## ordered Sr1.5Ca0.5Pt (C2/m)
DFT-r2SCAN results
hull distance: 22 meV/atom
cohesive energy Ec: 3.86 eV per atom
total DOS at the Fermi energy: 0.33 per eV per atom
unrenormalised electronic heat capacity coefficient: 2.37 mJ/(mol K²)
D_calc: 5.54 g cm⁻³
formation energy with SOC: -0.678 eV per atom